Computed values

According to r2SCAN, LiAg2Ga (space group Fm-3m) has an rms group velocity of electrons at the Fermi energy of 12.92 10⁵ m/s.